the copper magnesium indium telluride CuMgInTe3 (space group #8) was studied in r²SCAN + spin-orbit coupling (remark: The undoped crystal's own electrons and holes change the coefficient by 10 μV/K or more up to 10¹⁸ per cm³ at 900 K, and the second set's often at heavier doping and lower temperature too. Those values hang on the gap, and on giving electrons and holes the same relaxation time. r2SCAN usually makes a gap too narrow. HSE06 gives these bands a gap of 1.24 eV), where its undoped Seebeck coefficient (best conducting, 600 K) equals -239 μV/K, its undoped Seebeck coefficient (best conducting, 900 K) equals -180 μV/K, its undoped Seebeck coefficient (second, 600 K) equals -450 μV/K, its undoped Seebeck coefficient (second, 900 K) equals -288 μV/K, its undoped Seebeck coefficient (third, 600 K) equals -610 μV/K and its undoped Seebeck coefficient (third, 900 K) equals -410 μV/K. Fe2(C2O4)(HPO4)2·2H2O (space group #2) was studied in r²SCAN+U+rVV10, where its largest spin moment within a sphere equals 3.98 μB. Within HSE06, C2H6AlCl3Se (space group #57) is found to have a calculated band gap of 5.98 eV. Within r2SCAN, stannite copper cadmium tin selenide (space group #121) is found to have a compliances at 0 K (S11 + S12) of 16.0 1/TPa, a compliances at 0 K (S13) of -10.6 1/TPa and a compliances at 0 K (S33) of 27.3 1/TPa. Within HSE06 with spin-orbit coupling where it matters, over all directions, AlSiS (space group #166) is found to have a mean electron mass of 0.59 m_e. Within PBEsol, S substituting for O (next to 1 Ir) in La2IrO5 (space group I-4) (1 in 20) (remark: doubtful: the cell isn't fully relaxed) is found to have a density of states within about 0.4 eV of the Fermi level of 0.420 states/eV per atom, a spin polarisation near the Fermi level of 2.50 %, a net spin moment of the cell of 0.223 μB and a largest spin moment on one atom of 0.692 μB. Within MACE-MPA-0 (machine-learned potential), C11b Cr2Al (space group I4/mmm) (+0.8% biaxial strain in the (110) plane) is found to have a lowest optical phonon at the zone centre (negative if imaginary) of 169.3 cm⁻¹. Within r2SCAN, the platinum zinc silicide Pt7ZnSi2 (space group #139) is found to have an absorption of a small sphere in water (400 to 700 nm) of 15 μm²/μm³ and an absorption of a small sphere in water (700 to 1350 nm) of 3.8 μm²/μm³. Within r²SCAN + spin-orbit coupling, holes in magnesium hafnium sulfide Mg6HfS8 (space group #225) is found to have a Seebeck coefficient at 900 K (doping 1e+18 per cm³) of 770 μV/K, a Seebeck coefficient at 900 K (doping 1e+19 per cm³) of 572 μV/K, a Seebeck coefficient at 900 K (doping 1e+20 per cm³) of 375 μV/K and a Seebeck coefficient at 900 K (doping 1e+21 per cm³) of 185 μV/K. Hf2Cu2In (space group P4/mbm) was studied in r2SCAN, where its states at the Fermi level per eV per atom of its element (Hf 5d) equals 0.96, its states at the Fermi level per eV per atom of its element (Cu 3d) equals 0.15, its states at the Fermi level per eV per atom of its element (In 5s) equals 0.017 and its states at the Fermi level per eV per atom of its element (In 5p) equals 0.12. NiRuIr2 intermetallic (space group #123) was studied in r2SCAN, where its colour CIELAB (L*) equals 90, its colour CIELAB (a*) equals -1, its colour CIELAB (b*) equals 2 and its colour CIELAB (C*) equals 2. a Pd(001) coating on ZnWO4(010) was studied in r²SCAN+rVV10 (remark: this method failed a lab check: a work of adhesion's change between two substrates), where its work of separation equals 0.990 J/m², its work of adhesion (at most twice the metal's surface energy) equals 0.989 J/m² and its contact angle equals 122 degrees. The (11-20) surface plane of hafnium niobium indium carbide HfNbInC (space group #164) (film thickness 4.8 Å) was studied in PBEsol, where its density of states within about 0.2 eV of the Fermi level equals 0.677 states/eV per atom. Within r2SCAN, SrGaGeH (space group #156) (remark: without LO-TO splitting) is found to have a top optical phonon of 1200 cm-1. Within r2SCAN, magnesium hydroxide fluoride (space group #19) is found to have an electron density of states mass of 0.48 m_e, an effective density of conduction states at 300 K of 8.2e+18 per cm³, a distance to the next conduction band of 3.83 eV, a hole mass of 5.0 m_e, a hole density of states mass of 8.4 m_e and an effective density of valence states at 300 K of 6.1e+20 per cm³. Ni2Al5 intermetallic (space group #15) was studied in r2SCAN, where its states at the Fermi level equals 0.27 per eV per atom. the rubidium lithium manganese selenide RbLiMnSe2 (space group #119) was studied in r²SCAN+rVV10, where its hole mass (in the ab plane) equals 1.4 m_e and its hole mass (along c) equals 0.65 m_e. LaPtO3 (space group Pbcm) was studied in r2SCAN, where its rms displacement at 298 K (O, a) equals 0.100 Å, its rms displacement at 298 K (O, b) equals 0.092 Å and its rms displacement at 298 K (O, c) equals 0.080 Å. Within HSE06 + spin-orbit coupling, holes in sodium hexafluoroplatinate(IV) (space group #150) (remark: The holes are so heavy that they may hop rather than move in bands, which the calculation assumes) is found to have a highest power factor over relaxation time (600 K) of 0.076 ×10¹⁰ W/(m K² s). Within HSE06, the (100) surface plane of magnesium ruthenium oxide Mg2RuO4 (space group #91) (terminated by half a layer of O, with 2 Mg beneath, from the bulk band edges) is found to have a surface electron affinity of 3.21 eV. Electrons in SrCuScSeS2 (space group Cmcm) was studied in r²SCAN + spin-orbit coupling (remark: The undoped crystal's own electrons and holes change the coefficient by 10 μV/K or more up to 10¹⁸ per cm³ at 900 K, and the second set's often at heavier doping and lower temperature too. Those values hang on the gap, and on giving electrons and holes the same relaxation time. r2SCAN usually makes a gap too narrow. HSE06 gives these bands a gap of 1.68 eV), where its Seebeck coefficient at 900 K (doping 1e+18 per cm³) equals -582 μV/K, its Seebeck coefficient at 900 K (doping 1e+19 per cm³) equals -461 μV/K, its Seebeck coefficient at 900 K (doping 1e+20 per cm³) equals -269 μV/K and its Seebeck coefficient at 900 K (doping 1e+21 per cm³) equals -106 μV/K. Ga impurity on the Si site at the interface between C54-phase TiSi2(311) and Si(111) (1.3 × 10¹⁴ atoms per square centimeter) was studied in r2SCAN (remark: the contact is strongly strained; the reference site may not be converged; an idealized interface; this method failed its lab check), where its segregation energy (from the interior of Si) equals -1.14 eV, its segregation energy (from the interior of C54-TiSi2) equals -0.74 eV and its partition energy (inside C54-TiSi2 less inside Si) equals -0.40 eV. Dy3CuGeS7 (space group #173) was studied in r2SCAN, where its electron Frohlich coupling equals 1.35, its electron polaron binding equals 43 meV, its electron polaron mass equals 0.91 m_e, its hole Frohlich coupling equals 1.67, its hole polaron binding equals 52 meV and its hole polaron mass equals 1.4 m_e. Within r²SCAN+rVV10, the cesium osmium bromide Cs2OsBr6 (space group #225) is found to have an energy of formation of -1.14 eV/atom. A neutral vacancy on the Nb sublattice (V(Nb)) in titanium niobium carbide Ti5NbC6 (space group #12) (Nb-rich limit) was studied in r2SCAN, where its unrelaxed formation energy equals 9.00 eV and its change of net moment equals 0.0 μB. the lanthanum yttrium aluminum oxide LaY2AlO (space group #123) was studied in r2SCAN, where its interband ε2 (0.5 eV) equals 3.3, its interband ε2 (0.75 eV) equals 16, its interband ε2 (1 eV) equals 22, its interband ε2 (1.25 eV) equals 21, its interband ε2 (1.5 eV) equals 28 and its interband ε2 (2 eV) equals 19. A vacancy on the As sublattice (V(As)) in PbAs2O6 (space group #162) (under the most favorable growth conditions for the defect) was studied in r²SCAN with HSE06 band edges, where its formation energy with Fermi level at valence band top (charge -5) equals 14.83 eV. Within HSE06, an oxygen–zinc divacancy (V(O)–V(Zn)) in B4 zinc monoxide is found to have a net spin moment (charge +2) of 2 μB, a net spin moment (charge +1) of 1 μB and a net spin moment (charge 0) of 0 μB. Within r²SCAN+rVV10, the cesium bismuth sulfide Cs4Bi2S5 (space group #8) is found to have an energy above hull of 58 meV/atom, a cohesive energy of 3.17 eV/atom, a density of 4.34 g/cm³ and a formation energy with spin-orbit coupling of -0.983 eV/atom. AlPoCl (space group #58) was studied in r²SCAN+rVV10 shifted to the HSE06 gap, where its onset of direct absorption at 1 per μm equals 3.06 eV, its calculated onset above band gap equals 0.04 eV, its onset of direct absorption at 10 per μm equals 3.64 eV, its direct absorption at 589 nm equals 0.00 per μm and its efficiency of an ideal solar cell 0.5 μm thick by direct absorption equals 3.8 %. the scandium gold tin silicide Sc2Au2SnSi (space group #6) was studied in r2SCAN, where its nearest neighbours (Au–Si) equals 2.63 Å, its nearest neighbours (Sc–Au) equals 2.63 Å and its nearest neighbours (Au–Sn) equals 2.75 Å. the rubidium sodium barium antimonide Rb2Na2BaSb2 (space group #166) was studied in r²SCAN+rVV10, where its field gradient Vzz (Rb) equals -1.45 ×10²¹ V/m², its field gradient's asymmetry (Rb) equals 0.00, its quadrupole coupling size (Rb) equals 4.67 MHz, its highest NQR line (Rb) equals 2.34 MHz, its field gradient Vzz (Na) equals 0.96 ×10²¹ V/m² and its field gradient's asymmetry (Na) equals 0.00.